Simulation summary

Q: What does DFT (r2SCAN) give for NaLa₂Y (R-3m, no. 166)?
A: The formation energy is 0.1 eV per atom.

Task: estimate the r²SCAN+rVV10 result for NaAlTe2 (I4/mcm).
Answer: formation energy -0.8 eV per atom

Q: What does DFT (LDA) give for chalcopyrite CuBSe₂ (remark: doubtful: it includes the strain energy of another functional's geometry)?
A: The formation energy is -0.1 eV per atom.

Task: estimate the r²SCAN+SOC result for Y₂PdTe (R3m, no. 160).
Answer: formation energy -1.2 eV per atom

Q: What does DFT (r2SCAN) give for Ag3IF2 (C2/m)?
A: The formation energy is -0.9 eV per atom.

Q: What does r²SCAN+rVV10 give for AgAu(OH)2 (C2)?
A: The formation energy is -0.5 eV per atom.

Q: What does MACE-MPA-0 (machine-learned potential) give for Ge₆S₅Se (P-3m1, no. 164)?
A: The formation energy is -0.2 eV per atom.

Q: What does DFT (LDA) give for TaVNi₆ (Cmmm, no. 65)?
A: The formation energy is -0.3 eV per atom.

Task: estimate the SevenNet-l3i5 (machine-learned potential) result for Li3SbO4 (I4/mmm).
Answer: formation energy -1.8 eV per atom

Q: What does PET-MAD-S 1.6 (machine-learned potential) give for Sn₃TeS₃Se₂ (P3m1, no. 156) (remark: doubtful: it includes the strain energy of another functional's geometry)?
A: The formation energy is -0.4 eV per atom.

Q: What does r²SCAN+rVV10 give for GaCr₃VTe₈ (R3m, no. 160)?
A: The formation energy is -0.4 eV per atom.

Task: estimate the r²SCAN+rVV10 result for C12H12CoN10O2 (P21/c).
Answer: formation energy -0.1 eV per atom